DFT-LDA gives intermetallic Y3Ag2Ga in No. 123 a cell volume of 131.2 Å³ and a number of atoms in the cell of 6.
r2SCAN meta-GGA gives BaPd2Si2 in C2/m a cell volume of 225.9 Å³ and a number of atoms in the cell of 10.
r2SCAN meta-GGA predicts that Pb4HgSe5 in R-3m has a cell volume (hexagonal axes) of 847.1 Å³, a number of formula units Z of 3 and a volume per atom of 28.24 Å³.
DFT (PBEsol) gives ZnHg3STe3 in Pmm2 a cell volume of 241.6 Å³ and a number of formula units Z of 1.
r2SCAN meta-GGA gives intermetallic Ti8PdZn3 in No. 123 a cell volume (12 atoms) of 192.5 Å³.
CAM-B3LYP gives AgZn2AlS4 (silver zinc aluminum sulfide) in No. 121 a cell volume of 332.2 Å³ and a number of atoms in the cell of 16.
r2SCAN meta-GGA gives LiTiO2 in Pmc21 a cell volume of 290.6 Å³ and a number of formula units Z of 8.
MACE-MPA-0+D3(BJ) (machine-learned potential) predicts that AgZnHgI5 (silver zinc mercury iodide) in No. 1 has a cell volume (Z = 1) of 303.9 Å³.
PET-OMat-S (machine-learned potential) predicts that K2TeCl4I2 in No. 87 has a cell volume (18 atoms) of 680.7 Å³ and a volume per atom of 37.81 Å³.
r2SCAN meta-GGA predicts that tetragonal tungsten disilicide has a cell volume (6 atoms) of 80.90 Å³.
r2SCAN meta-GGA predicts that Na2Mn2CrS6 (sodium manganese chromium sulfide) in No. 12 has a cell volume (Z = 2) of 425.7 Å³.
DFT (PBE) gives TaNb3O8 (tantalum niobium oxide) in No. 12 a cell volume of 287.6 Å³, a number of formula units Z of 2 and a volume per atom of 11.98 Å³.
rev-vdW-DF2 gives TaS2 (tantalum disulfide) in No. 187 a cell volume of 230.8 Å³ and a number of atoms in the cell of 12.
HSE06+D3 gives In(TeO3)F in No. 14 a cell volume of 366.7 Å³ and a number of formula units Z of 4.
PET-MAD-S 1.6 (machine-learned potential) predicts that Ru (ruthenium) in No. 166 has a cell volume (hexagonal axes, 9 atoms) of 121.9 Å³.
r2SCAN meta-GGA gives Ga7Ge2 (gallium germanide) in No. 51 a cell volume of 1374 Å³ and a number of atoms in the cell of 72.
MACE-MPA-0 (machine-learned potential) predicts that cubic zinc indium sulfide has a cell volume of 1232 Å³ and a number of formula units Z of 8.
r2SCAN meta-GGA gives Pt5AgSi (platinum silver silicide) in No. 123 a cell volume (Z = 1) of 109.4 Å³.
r2SCAN+D3(BJ) gives V2Te in P4/nmm a cell volume (Z = 2) of 107.0 Å³.
DFT (PBEsol) predicts that Pd5PbAs (palladium lead arsenide) in No. 123 has a cell volume (Z = 1) of 114.5 Å³.
MACE-MPA-0 (machine-learned potential) gives ordered Si0.25Ge0.75O2 in No. 5 a cell volume (24 atoms) of 382.3 Å³ and a volume per atom of 15.93 Å³.
r2SCAN0 gives BeCO3 (beryllium carbonate) in No. 39 a cell volume (40 atoms) of 405.6 Å³.
DFT (PBEsol) gives Cd3MnS3Se in No. 123 (remark: not the ground state) a cell volume (Z = 1) of 158.2 Å³.
optB88-vdW predicts that Ag2SnPbI6 (silver tin lead iodide) in No. 83 has a cell volume (10 atoms) of 441.3 Å³.
r2SCAN+D3(BJ) gives SrAlAgSn2 in I-4m2 a cell volume (Z = 2) of 254.1 Å³.
SevenNet-0 (machine-learned potential) predicts that SrPd2SiP in No. 107 has a cell volume of 183.4 Å³, a number of formula units Z of 2 and a volume per atom of 18.34 Å³.
HSE06 hybrid DFT gives ordered HfSi0.5Ge0.5 in No. 31 a cell volume (8 atoms) of 140.6 Å³ and a volume per atom of 17.57 Å³.
MS1 predicts that AlIn2As3 (aluminum indium arsenide) in No. 182 has a cell volume of 259.6 Å³ and a number of formula units Z of 2.
r2SCAN+rVV10 gives NaMgN (sodium magnesium nitride) in No. 187 a cell volume (Z = 1) of 45.09 Å³.
r2SCAN meta-GGA predicts that CuGeF6 in P-1 has a cell volume (Z = 1) of 92.91 Å³ and a volume per atom of 11.61 Å³.
DFT (PBEsol) predicts that Sr2MgRhO6 (strontium magnesium rhodium oxide) in No. 87 (remark: not the ground state; doubtful) has a cell volume (20 atoms) of 239.5 Å³ and a volume per atom of 11.97 Å³.
r2SCAN meta-GGA gives Ba2CuIrO6 (barium copper iridium oxide) in No. 139 a cell volume (Z = 2) of 265.6 Å³.